Computed values

HSE06 hybrid DFT run on Ru-Cu compound RuCu11 [#12] finished: calculated band gap = 0.00 eV
HSE06 hybrid DFT run on BaMgWF7 [P21/c] finished: calculated smallest direct gap = 3.96 eV
r2SCAN meta-GGA run on Y-Ir compound Y3Ir [#63], external pressure of 8 GPa finished: V/N = 24.3 Å³/atom
r2SCAN+rVV10 run on Na2SnSiS4 [#31] finished: V_zz(Na) = -0.64 ×10²¹ V/m², asymmetry parameter of the electric field gradient at Na = 0.59, absolute value of eQV_zz/h at the sodium nucleus = 1.60 MHz, highest-frequency Na NQR line = 0.844 MHz, V_zz(Sn) = -21.9 ×10²¹ V/m², asymmetry parameter of the electric field gradient at Sn = 0.41
r2SCAN + spin-orbit coupling run on pyrochlore Pt2In2O7, valence-band holes finished: max. power factor/τ (T = 300 K) = 5.9 ×10¹⁰ W/(m K² s), max. power factor/τ (T = 600 K) = 15 ×10¹⁰ W/(m K² s), max. power factor/τ (T = 900 K) = 20 ×10¹⁰ W/(m K² s)
DFT (PBEsol) run on GaBP2 [#115], -1% [001] uniaxial strain finished: V/N = 15.4 Å³/atom
r2SCAN meta-GGA run on åkermanite (dicalcium magnesium disilicate), (101)-oriented surface finished: VBM depth below vacuum = 5.89 eV
r2SCAN + spin-orbit coupling run on Ho2Mo2C3 [C2/m] (remark: The undoped crystal's own electrons and holes change the coefficient by 10 μV/K or more up to 10²¹ per cm³ at 300 K, up to 10²¹ at 600 K and up to 10²¹ at 900 K, and the second set's often at heavier doping and lower temperature too. Those values, of which some even have their sign reversed, hang on the overlap, and on giving electrons and holes the same relaxation time. r2SCAN can close a real gap) finished: electrical conductivity divided by relaxation time (undoped, third-best conducting axis, 300 K) = 110 ×10¹⁸ per Ω m s, electrical conductivity divided by relaxation time (undoped, third-best conducting axis, 600 K) = 110 ×10¹⁸ per Ω m s, electrical conductivity divided by relaxation time (undoped, third-best conducting axis, 900 K) = 110 ×10¹⁸ per Ω m s